Computed values

V₇Al₄₅ (space group C2/m, #12)
functional: r²SCAN
states at the Fermi level: 0.38 per eV per atom

Sr2Co2P2N (space group C2/m)
functional: r²SCAN
states at the Fermi level: 0.23 per eV per atom

Sc₂GaAs (space group Cmcm, #63)
functional: r²SCAN
states at the Fermi level: 0.43 per eV per atom

MgAu₄Ga (space group Cmmm, #65)
functional: r²SCAN
states at the Fermi level: 0.27 per eV per atom